Calculations on Pt<sub>3</sub>Ni<sub>7</sub> (#25) with DFT (PBEsol) yield a volume of the conventional unit cell (Z = 1) of 119.6 Å³.
Calculations on Na<sub>2</sub>[B(OH)<sub>4</sub>]Cl (#129) with DFT (r2SCAN) yield a volume of the conventional unit cell of 250.3 Å³, a number of formula units Z of 2 and a volume per atom of 10.43 Å³.
With DFT (r2SCAN), we obtain for monoclinic hafnium niobium oxide HfNbO4 (P2_1/c) a volume of the conventional unit cell (24 atoms) of 287.3 Å³.
Calculations on Pt3In7 (Im-3m) with DFT (r2SCAN) yield a unit cell volume of 859.2 Å³ and a number of formula units Z of 4.
Calculations on MgFe<sub>2</sub>O(PO<sub>4</sub>)<sub>2</sub> (#62) with r²SCAN+U yield a unit cell volume (56 atoms) of 636.7 Å³.
With optB86b-vdW, we obtain for AlOCl (#59) a cell volume V of 89.82 Å³ and a number of formula units Z of 2.
With CHGNet 0.3.0 (machine-learned potential), we obtain for Ba<sub>4</sub>FeNiO<sub>8</sub> (#7) a unit cell volume (28 atoms) of 494.2 Å³.
With DFT (r2SCAN), we obtain for LiSrAl<sub>4</sub>O<sub>6</sub>N (#159) a unit-cell volume (Z = 2) of 303.4 Å³.
Calculations on ZnGeN<sub>2</sub> (#156) with DFT (PBEsol) yield a unit cell volume of 46.08 Å³, a number of formula units Z of 1 and a volume per atom of 11.52 Å³.
With PET-MAD-S 1.6+D3(BJ) (machine-learned potential), we obtain for Mg<sub>2</sub>CdO<sub>3</sub> (#12) a cell volume of 251.4 Å³ and a number of atoms in the cell of 24.
With r²SCAN+U, we obtain for MnPd<sub>3</sub>O<sub>4</sub> (#223) a unit cell volume of 186.4 Å³ and a number of atoms in the cell of 16.
With PBEsol+D3(BJ), we obtain for ZnGeSb<sub>2</sub> (#160) a unit cell volume (hexagonal axes) of 327.9 Å³ and a number of atoms in the cell of 12.
Calculations on Ru<sub>3</sub>RhCo<sub>2</sub>Al<sub>6</sub> (#65) with PET-OMat-S (machine-learned potential) yield a unit cell volume of 310.6 Å³ and a number of formula units Z of 2.
Calculations on Zr<sub>3</sub>Tc<sub>2</sub>Zn (#123) with DFT (r2SCAN) yield a unit cell volume of 108.1 Å³, a number of formula units Z of 1 and a volume per atom of 18.01 Å³.
With HSEsol, we obtain for TiSn<sub>2</sub>O<sub>4</sub> (#135) a volume of the conventional unit cell of 417.5 Å³ and a number of formula units Z of 4.
Calculations on Ga<sub>4</sub>P<sub>2</sub>SbAs (#82) with DFT (LDA) yield a unit cell volume of 357.2 Å³ and a number of formula units Z of 2.
With SCAN, we obtain for Ru (#225) a cell volume V of 53.80 Å³, a number of atoms in the cell of 4 and a volume per atom of 13.45 Å³.
With MACE-MPA-0 (machine-learned potential), we obtain for Pd<sub>2</sub>PtCd<sub>2</sub>O<sub>8</sub> (#12) a cell volume V (26 atoms) of 344.8 Å³.
With DFT (r2SCAN), we obtain for KPdSn (P4/nmm) a volume of the conventional unit cell (Z = 2) of 178.1 Å³.
With hybrid DFT (HSE06), we obtain for MgCdBr<sub>4</sub> (#82) a conventional cell volume of 460.2 Å³, a number of formula units Z of 2 and a volume per atom of 38.35 Å³.
With DFT (PBE), we obtain for CaSc2NbO6 (R32) a cell volume (hexagonal axes) of 381.8 Å³ and a number of formula units Z of 3.
With r²SCAN+rVV10, we obtain for Y2POF (P-3m1) a cell volume (10 atoms) of 171.2 Å³.
With DFT (r2SCAN), we obtain for La<sub>12</sub>RhIr<sub>6</sub> (#148) a unit cell volume (hexagonal axes, 57 atoms) of 1742 Å³.
With rev-vdW-DF2, we obtain for AlGaS<sub>3</sub> (#160) a volume of the conventional unit cell (hexagonal axes) of 279.2 Å³ and a number of atoms in the cell of 15.